Computed values

intermetallic Hf₂RuPdBi₂ (space group I4̄2d, tetragonal); r²SCAN; electron effective mass mn* (density of states): 0.14 m₀; conduction band effective density of states Nc at 300 K: 1.3e+18 cm^-3; gap to the next-higher conduction band: 0.56 eV; effective mass (holes): 0.45 m₀; effective hole mass for density of states calculations: 1.1 m₀; effective density of states in the valence band at 300 K: 2.9e+19 cm^-3
CsAg2Cl3 (space group Immm); r²SCAN+rVV10; Bader partial charge averaged over Cs sites: 0.87 e; Bader partial charge averaged over Ag sites: 0.58 e; Bader partial charge averaged over Cl sites: -0.68 e
cubic SrF₂ (110)/orthorhombic CaSnO₃ (001) stack; r²SCAN+rVV10 with HSE06 band edges; valence-band offset (SrF₂ minus CaSnO₃): -1.88 eV; conduction-band offset (SrF₂ minus CaSnO₃): 2.99 eV
intermetallic La₄IrAg₃ (space group P4/mmm, tetragonal); r²SCAN; bare intraband plasma frequency ħω_p: 4.01 eV; lowest bare plasma energy over all polarisations: 3.64 eV; energy of the lowest-lying plasmon: 10.84 eV; absorptance averaged over the solar spectrum in the opaque limit: 42 %; visible transmittance T_vis at a film thickness of 10 nm: 31 %; hyperbolic window width: 0.00 eV
KCa₄(BO₃)₃ (space group Ama2, orthorhombic), Oᵢ defect; r²SCAN with HSE06 band edges (remark: further charges may be stable); (2-/0) charge transition level above the VBM: 2.42 eV; (2-/0) charge transition level below the CBM: 4.07 eV
strontium palladium oxide (Sr₄Pd₄O₁₁) (space group Pm, monoclinic); r²SCAN; ΔE(VB1–VB2): 0.03 eV
SbSe2 (space group C2/m); r²SCAN+rVV10; calculated density: 5.46 g/cm^3; cohesive energy per atom: 2.97 eV per atom
argutite (GeO₂); a photodiode's simulation (drift-diffusion, with HSE06's gap and carriers and r²SCAN+rVV10's spectrum); bandwidth-efficiency product: 0.00 GHz; photodiode quantum efficiency (QE) at 980 nm: 0.00 %